Simulation summary

Crystal & Symmetry & System & Method & Zr's donor level below the conduction-band bottom, by HSE06 [eV] & Defect's deepest level by HSE06, from the nearer band edge [eV] \\
\hline
AsSeF & P2$_1$/c, monoclinic & zirconium substitutional on arsenic (Zr$_{\mathrm{As}}$) & the study of a defect in HSE06 (with r²SCAN+rVV10's lattice and size correction) & 0.96 & 0.96 \\